According to r²SCAN, Ca8Pt2Ga intermetallic in C2/m has an intensity reflection coefficient at 450 nm of 52 %, an intensity reflection coefficient at 550 nm of 56 %, an intensity reflection coefficient at 633 nm of 62 % and an intensity reflection coefficient at 650 nm of 63 %.